First-principles data

crystal & space group & functional & result \\
\hline
KHTeO4 & C2/c & r2SCAN & net moment per formula unit 0.00 μB \\
yttrium hafnium nitride (YHf2N3) & P-3m1, #164 & r2SCAN & net moment m per formula unit 0.00 Bohr magnetons \\
Mn-Pd-Au compound MnPd3Au6 & P-1, #2 & r2SCAN & magnetic moment 0.00 μB/formula unit \\
Sr2CeNb2N6 & I4/mmm & HSE06 & net moment m per formula unit 0.00 Bohr magnetons \\